Calculated properties

We ran r²SCAN on wurtzite-stannite Cu2ZnGeS4 (space group Pmn21) and found that its total magnetic moment is 0.00 μB per formula unit.
We ran r2SCAN+rVV10 on AgSn4Se8 (space group R-3m) and found that its magnetic moment is 0.00 μB per formula unit.
When MnFe2F9 (space group P4/mmm) is calculated with GGA-PBE, the net moment is 0.08 μB/formula unit.
We ran GGA-PBEsol on MnFe3Pt2Ni2 (space group Amm2) (remark: another spin order may be lower) and found that its total magnetic moment per formula unit is 13.56 μB.
We ran HSE06+D3 on LiCd5InS7 (space group Pm) and found that its net moment is 0.00 μB/formula unit.
When Ag8Ru8O27 (space group P-1) is calculated with r²SCAN (remark: the magnetic order is undecided), the total magnetic moment is 0.30 μB/formula unit.
When Ba2Mn2BeAs2Te2 (space group P-4m2) is calculated with r2SCAN+rVV10, the total spin moment per formula unit is 0.00 μB.
We ran r2SCAN+U on Sr3MnTa2O9 (space group P-3m1) and found that its net moment is 0.00 μB/formula unit.
We ran r²SCAN on YAB (yttrium aluminum borate) and found that its total spin moment is 0.00 μB/formula unit.
We ran HSE on BaEu3H4Cl4 (space group I4mm) (remark: another spin order may be lower) and found that its net magnetic moment is 21.0 μB per formula unit.
We ran HISS on PuCl3 (space group P63/mmc) (remark: another spin order may be lower) and found that its total spin moment per formula unit is 5.0 μB.
We ran r²SCAN on CaLaY2Fe (space group P4/mmm) and found that its total spin moment is 0.00 μB/formula unit.
We ran r²SCAN on CdZnSi2As4 (space group I-4) and found that its total magnetic moment is 0.00 μB per formula unit.
When rubidium scandium double tungstate (RbScW2O8) (space group P-3m1) is calculated with HSE, the total magnetic moment per formula unit is 0.00 μB.
When VCrIr6 (space group P4/mmm) is calculated with WC (remark: another spin order may be lower), the net moment is 1.42 μB/formula unit.
When GdNiSn4Ge2 (space group R-3m) is calculated with GGA-PBEsol (remark: another spin order may be lower), the magnetic moment per formula unit is 6.98 μB.
We ran HSE06+D3 on α-zirconium nitride chloride and found that its total magnetic moment is 0.00 μB per formula unit.
We ran r²SCAN on NaZr2N3 (space group C2/m) and found that its total magnetic moment is 0.00 μB/formula unit.
We ran LDA on CuS2C2O6H6 (space group P-1) and found that its magnetic moment is 0.00 μB per formula unit.
We ran LDA on TiMo2ReS8 (space group P3m1) (remark: another spin order may be lower) and found that its net moment is 0.52 μB/formula unit.
When SrNb8O14 (space group Pbam) is calculated with r²SCAN, the total magnetic moment is 0.00 μB per formula unit.
When Sr2ZrRuO6 (space group P4/mbm) is calculated with GGA-PBE (remark: another spin order may be lower), the total magnetic moment per formula unit is 1.98 μB.
We ran GGA-PBEsol on B2 HfCo (space group Pm-3m) (remark: not the ground state; doubtful) and found that its total magnetization per formula unit is 0.66 Bohr magnetons.
When YSiO (space group Cmcm) is calculated with GGA-PBEsol, the magnetic moment per formula unit is 0.00 μB.